## C$_{0.58}$H$_{0.28}$Si$_{0.14}$ glass (1.901 g/cc)
r²SCAN+rVV10 results
remark: a learned potential made the glass
Cahill-Pohl minimum thermal conductivity at 300 K: 1.6 W/(m K)
Cahill-Pohl minimum thermal conductivity at high temperature: 2.3 W/(m K)
longitudinal speed of sound: 8.87 km/s
transverse speed of sound: 5.12 km/s

## C$_{0.78}$H$_{0.22}$ glass (2.661 g/cc)
r²SCAN+rVV10 results
remark: a learned potential made the glass; the glass is under strong stress
Cahill-Pohl minimum thermal conductivity at 300 K: 2.0 W/(m K)
Cahill-Pohl minimum thermal conductivity at high temperature: 5.3 W/(m K)
longitudinal speed of sound: 14.2 km/s
transverse speed of sound: 8.56 km/s

## Si$_{0.95}$B$_{0.05}$O$_{x}$N$_{y}$ glass (N/(N+O) = 0.05)
r²SCAN+rVV10 results
remark: a learned potential made the glass; the cells have voids
Cahill-Pohl minimum thermal conductivity at 300 K: 1.1 W/(m K)
Cahill-Pohl minimum thermal conductivity at high temperature: 1.3 W/(m K)
longitudinal speed of sound: 6.20 km/s
transverse speed of sound: 3.65 km/s

## As$_{38}$Ge$_{27}$Se$_{35}$ glass
r²SCAN+rVV10 results
remark: a learned potential made the glass; its conductivities tend to be high
Cahill-Pohl minimum thermal conductivity at 300 K: 0.34 W/(m K)
Cahill-Pohl minimum thermal conductivity at high temperature: 0.35 W/(m K)
longitudinal speed of sound: 2.66 km/s
transverse speed of sound: 1.49 km/s

## Zn$_{0.4}$Sn$_{0.39}$Mg$_{0.21}$O$_{1.39}$ glass
r²SCAN+rVV10 results
remark: a learned potential made the glass
Cahill-Pohl minimum thermal conductivity at 300 K: 1.0 W/(m K)
Cahill-Pohl minimum thermal conductivity at high temperature: 1.2 W/(m K)
longitudinal speed of sound: 5.56 km/s
transverse speed of sound: 2.90 km/s

## N$_{0.46}$Si$_{0.46}$H$_{0.08}$ glass (2.984 g/cc)
r²SCAN+rVV10 results
remark: a learned potential made the glass
Cahill-Pohl minimum thermal conductivity at 300 K: 1.6 W/(m K)
Cahill-Pohl minimum thermal conductivity at high temperature: 2.4 W/(m K)
longitudinal speed of sound: 9.81 km/s
transverse speed of sound: 5.63 km/s

## amorphous Ge28Se53S19
r²SCAN+rVV10 results
remark: a learned potential made the glass; its conductivities tend to be high
Cahill-Pohl minimum thermal conductivity at 300 K: 0.26 W/(m K)
Cahill-Pohl minimum thermal conductivity at high temperature: 0.26 W/(m K)
longitudinal speed of sound: 2.17 km/s
transverse speed of sound: 1.18 km/s

## Si–N glass (70 at.% Si and 30 at.% N, 2.607 g/cc)
r²SCAN+rVV10 results
remark: a learned potential made the glass
Cahill-Pohl minimum thermal conductivity at 300 K: 1.3 W/(m K)
Cahill-Pohl minimum thermal conductivity at high temperature: 1.7 W/(m K)
longitudinal speed of sound: 8.51 km/s
transverse speed of sound: 4.94 km/s

## Si$_{0.35}$Al$_{0.28}$B$_{0.2}$Mg$_{0.17}$O$_{1.59}$ glass
r²SCAN+rVV10 results
remark: a learned potential made the glass
Cahill-Pohl minimum thermal conductivity at 300 K: 1.2 W/(m K)
Cahill-Pohl minimum thermal conductivity at high temperature: 1.4 W/(m K)
longitudinal speed of sound: 6.26 km/s
transverse speed of sound: 3.57 km/s

## amorphous Ge36As16Te31Se17
r²SCAN+rVV10 results
remark: a learned potential made the glass; its conductivities tend to be high
Cahill-Pohl minimum thermal conductivity at 300 K: 0.31 W/(m K)
Cahill-Pohl minimum thermal conductivity at high temperature: 0.31 W/(m K)
longitudinal speed of sound: 2.55 km/s
transverse speed of sound: 1.42 km/s

## amorphous Si67P23Al10 oxide
r²SCAN+rVV10 results
remark: a learned potential made the glass; the cells have voids
Cahill-Pohl minimum thermal conductivity at 300 K: 1.0 W/(m K)
Cahill-Pohl minimum thermal conductivity at high temperature: 1.1 W/(m K)
longitudinal speed of sound: 5.48 km/s
transverse speed of sound: 3.38 km/s

## Hf$_{0.9}$La$_{0.05}$Ta$_{0.05}$O$_{2}$ glass
r²SCAN+rVV10 results
remark: a learned potential made the glass
Cahill-Pohl minimum thermal conductivity at 300 K: 0.89 W/(m K)
Cahill-Pohl minimum thermal conductivity at high temperature: 0.98 W/(m K)
longitudinal speed of sound: 4.70 km/s
transverse speed of sound: 2.45 km/s

## Se$_{54}$Si$_{46}$ glass
r²SCAN+rVV10 results
remark: a learned potential made the glass; its conductivities tend to be high
Cahill-Pohl minimum thermal conductivity at 300 K: 0.40 W/(m K)
Cahill-Pohl minimum thermal conductivity at high temperature: 0.41 W/(m K)
longitudinal speed of sound: 3.23 km/s
transverse speed of sound: 1.87 km/s

## Ge$_{50}$S$_{30}$Sb$_{9}$Si$_{11}$ glass
r²SCAN+rVV10 results
remark: a learned potential made the glass; its conductivities tend to be high
Cahill-Pohl minimum thermal conductivity at 300 K: 0.50 W/(m K)
Cahill-Pohl minimum thermal conductivity at high temperature: 0.52 W/(m K)
longitudinal speed of sound: 3.71 km/s
transverse speed of sound: 2.13 km/s

## Si$_{0.76}$Ba$_{0.14}$Al$_{0.1}$O$_{x}$N$_{y}$ glass (N/(N+O) = 0.16)
r²SCAN+rVV10 results
remark: a learned potential made the glass
Cahill-Pohl minimum thermal conductivity at 300 K: 0.98 W/(m K)
Cahill-Pohl minimum thermal conductivity at high temperature: 1.1 W/(m K)
longitudinal speed of sound: 5.43 km/s
transverse speed of sound: 3.15 km/s

## Ge$_{25}$S$_{17}$Sb$_{5}$Te$_{53}$ glass
r²SCAN+rVV10 results
remark: a learned potential made the glass; its conductivities tend to be high
Cahill-Pohl minimum thermal conductivity at 300 K: 0.26 W/(m K)
Cahill-Pohl minimum thermal conductivity at high temperature: 0.27 W/(m K)
longitudinal speed of sound: 2.32 km/s
transverse speed of sound: 1.28 km/s

## amorphous Al61Si23Y16 oxide
r²SCAN+rVV10 results
remark: a learned potential made the glass
Cahill-Pohl minimum thermal conductivity at 300 K: 1.2 W/(m K)
Cahill-Pohl minimum thermal conductivity at high temperature: 1.5 W/(m K)
longitudinal speed of sound: 6.74 km/s
transverse speed of sound: 3.64 km/s

## Ge$_{7}$Sb$_{25}$Se$_{68}$ glass
r²SCAN+rVV10 results
remark: a learned potential made the glass; its conductivities tend to be high
Cahill-Pohl minimum thermal conductivity at 300 K: 0.26 W/(m K)
Cahill-Pohl minimum thermal conductivity at high temperature: 0.26 W/(m K)
longitudinal speed of sound: 2.22 km/s
transverse speed of sound: 1.18 km/s

## In$_{0.57}$Hf$_{0.25}$Zn$_{0.18}$O$_{1.535}$ glass
r²SCAN+rVV10 results
remark: a learned potential made the glass
Cahill-Pohl minimum thermal conductivity at 300 K: 0.86 W/(m K)
Cahill-Pohl minimum thermal conductivity at high temperature: 0.95 W/(m K)
longitudinal speed of sound: 4.71 km/s
transverse speed of sound: 2.34 km/s

## Si$_{0.58}$Ca$_{0.42}$O$_{x}$N$_{y}$ glass (N/(N+O) = 0.18)
r²SCAN+rVV10 results
remark: a learned potential made the glass
Cahill-Pohl minimum thermal conductivity at 300 K: 1.1 W/(m K)
Cahill-Pohl minimum thermal conductivity at high temperature: 1.3 W/(m K)
longitudinal speed of sound: 6.47 km/s
transverse speed of sound: 3.50 km/s

## amorphous H48Si30C17N5 at 2.214 g/cm³
r²SCAN+rVV10 results
remark: a learned potential made the glass
Cahill-Pohl minimum thermal conductivity at 300 K: 1.6 W/(m K)
Cahill-Pohl minimum thermal conductivity at high temperature: 2.2 W/(m K)
longitudinal speed of sound: 8.13 km/s
transverse speed of sound: 4.50 km/s

## S$_{0.4}$Ge$_{0.3}$Se$_{0.3}$ glass
r²SCAN+rVV10 results
remark: a learned potential made the glass; its conductivities tend to be high
Cahill-Pohl minimum thermal conductivity at 300 K: 0.30 W/(m K)
Cahill-Pohl minimum thermal conductivity at high temperature: 0.30 W/(m K)
longitudinal speed of sound: 2.42 km/s
transverse speed of sound: 1.36 km/s

## Si$_{0.63}$Ge$_{0.27}$Na$_{0.1}$O$_{1.85}$ glass
r²SCAN+rVV10 results
remark: a learned potential made the glass
Cahill-Pohl minimum thermal conductivity at 300 K: 0.94 W/(m K)
Cahill-Pohl minimum thermal conductivity at high temperature: 1.0 W/(m K)
longitudinal speed of sound: 5.10 km/s
transverse speed of sound: 3.08 km/s

## Ag$_{5}$Sb$_{32}$Se$_{63}$ glass
r²SCAN+rVV10 results
remark: a learned potential made the glass; its conductivities tend to be high
Cahill-Pohl minimum thermal conductivity at 300 K: 0.28 W/(m K)
Cahill-Pohl minimum thermal conductivity at high temperature: 0.28 W/(m K)
longitudinal speed of sound: 2.34 km/s
transverse speed of sound: 1.25 km/s